We ran HSE06 on indium(I) chloride (InCl) (Cmcm) and found that its unit-cell volume (Z = 4) is 249.2 Å³.
When ZrGeSi2O8 (C2/m) is calculated with r2SCAN, the unit-cell volume (Z = 2) is 225.3 Å³.